Within DFT (r2SCAN), Pb5Zr2Ti3O15 (space group Cmm2) is found to have a frequency shift per unit pressure of the highest Gamma-point phonon of 6.27 cm⁻¹ per GPa, a mode Grüneisen parameter of the highest-frequency zone-center phonon of 0.70, a dω/dP of the highest-frequency Raman mode of 6.27 cm⁻¹ per GPa, a bulk modulus under hydrostatic pressure of 86 GPa and a maximum phonon frequency ω_max at the Gamma point (no NAC) of 769 cm-1.